First-principles data

| Crystal | Symmetry | Functional | σSH (HSE06) [ħ/e S/cm] | σSH (HSE06, spin ∥ spin current) [ħ/e S/cm] |
|---|---|---|---|---|
| Ca3SbBO3 | P63/mmc | HSE06, intrinsic part, bands filled at 300 K | 1 | 1 |
| rhombohedral Bi6SnPbLiNa | R3m | HSE06, intrinsic part, bands filled at 300 K | 709 | 82 |
| Ir2ZnSn2 | Pmmn | HSE06, intrinsic part, bands filled at 300 K | 526 | 87 |